Simulation summary

[DFT-r2SCAN] Cu7Ag [No. 47]: enthalpy of formation = 0.05 eV atom⁻¹
[EAM (force field)] AuAgCu2 [P4/mmm]: lowest zone-center optical phonon frequency (negative if imaginary) = 91.25 cm⁻¹
[r2SCAN+rVV10] C3H3O3N2Br [No. 11]: K/μ = 1.86, longitudinal acoustic velocity = 3.15 km/s, speed of sound (transverse waves) = 1.77 km/s, mean sound velocity v_m = 1.97 km/s, Debye temperature θ_D = 260 K, κ_min = 0.73 W m⁻¹ K⁻¹
[r2SCAN+U+rVV10] TlBaMnCl5 [No. 15]: n-type DOS effective mass = 3.7 m_0, N_c at 300 K = 1.8e+20 per cm³, energy offset of the next same-spin conduction band = 0.06 eV, m_h = 4.8 m_0, hole density-of-states effective mass = 9.7 m_0, valence band effective density of states N_v at 300 K = 7.6e+20 per cm³
[r2SCAN+rVV10] MnP-type PtSi (210)–Mo (110) interface: equilibrium interfacial distance d_0 = 2.05 Å
[DFT-r2SCAN] ZnPd2AuO6 [No. 65]: Zn-3d N(E_F) per eV per Zn atom = 0.002, Pd-4d N(E_F) per eV per Pd atom = 0.27, Au-5d N(E_F) per eV per Au atom = 0.047, O-2p N(E_F) per eV per O atom = 0.077
[DFT-r2SCAN] Sr2Ca3Ga4 [No. 14] (remark: metallic, and in good metals electrons carry most of the heat): K/μ = 1.81, longitudinal acoustic velocity = 3.83 km/s, speed of sound (transverse waves) = 2.16 km/s, mean sound velocity v_m = 2.40 km/s, Debye temperature θ_D = 230 K, κ_min = 0.47 W m⁻¹ K⁻¹
[DFT-r2SCAN] BaLaCdTaO6 [Cm]: E_above_hull = 32 meV per atom, cohesive energy per atom = 6.21 eV atom⁻¹, theoretical density = 7.66 g/cm3, DFT+SOC formation energy = -3.002 eV atom⁻¹
[r2SCAN+rVV10] 2H-WTe2, evaluated at temperature T = 600 K: lattice contribution to the thermal conductivity parallel to a = 13 W m⁻¹ K⁻¹, lattice thermal conductivity along the b axis = 13 W m⁻¹ K⁻¹, LTC along the c-axis = 1.1 W m⁻¹ K⁻¹
[DFT-r2SCAN] IrPdAl2 [P4/mmm]: unscreened Drude plasma energy = 6.66 eV, unscreened plasma energy (minimum over polarisation directions) = 5.29 eV, lowest plasmon energy ħω_pl = 20.03 eV, −Re(ε)/Im(ε) at a wavelength of 633 nm = 0.60, solar absorptance α_s (opaque) = 37 %, visible transmittance T_vis at a film thickness of 10 nm = 49 %
[DFT-r2SCAN] Cs3IO5 [Cmcm]: volume = 22.1 Å³ per atom
[DFT-r2SCAN] YCu2In5 [No. 71]: elastic constant C11 = 112 GPa, elastic constant C12 = 47.7 GPa, elastic constant C13 = 46.6 GPa, elastic constant C22 = 129 GPa, elastic constant C23 = 69.1 GPa, elastic constant C33 = 95.1 GPa
[a dielectric-dependent hybrid with spin–orbit coupling] KTaO3/BaTiO3 heterostructure, pseudomorphic on BaTiO3(001): barrier height for holes going from KTaO3 to BaTiO3 = -0.413 eV, theoretical E_g(KTaO3) = 3.768 eV, theoretical E_g(BaTiO3) = 3.187 eV
[r2SCAN+rVV10] LaGaSe2 [No. 6]: elastic constant C46 = -0.2 GPa
[r2SCAN+U] CaW(PO4)2 [No. 12] (remark: has imaginary modes; without LO-TO splitting): highest Γ-point phonon frequency = 1216 cm⁻¹
[r2SCAN+rVV10] SrOsCl6 [No. 166]: E_above_hull = 75 meV per atom, cohesive energy per atom = 3.75 eV atom⁻¹, theoretical density = 4.15 g/cm3, DFT+SOC formation energy = -1.434 eV atom⁻¹